| formula | space group | method | result |
|---|---|---|---|
| NaGaThCl6 | P42nm | r2SCAN+rVV10 | mean Bader basin volume (Na) 9.4 Å³; mean Bader basin volume (Ga) 23.1 Å³; mean Bader basin volume (Th) 20.3 Å³; mean Bader basin volume (Cl) 35.9 Å³ |
| BaPdGe | P213 | r2SCAN | colour CIELAB (L*) 76; colour CIELAB (a*) -4; colour CIELAB (b*) 2; colour CIELAB (C*) 4 |